compound; space group; functional; result
YAlCO; P6_3mc, hexagonal; TPSSh; "unit cell volume 106.9 Å³; number of formula units Z 2"
intermetallic NiW3; Fm-3m, cubic; DFT-PBE; "unit cell volume 241.0 Å³; number of atoms in the cell 16; volume per atom 15.06 Å³"
Li2Sr2PAs; Pmm2, orthorhombic; PET-MAD-S 1.6 (machine-learned potential); "volume of the conventional unit cell 139.9 Å³; number of formula units Z 1"
Al5P4As; R3m, rhombohedral; DFT (LDA); "volume of the unit cell (hexagonal axes, 30 atoms) 618.0 Å³; volume per atom 20.60 Å³"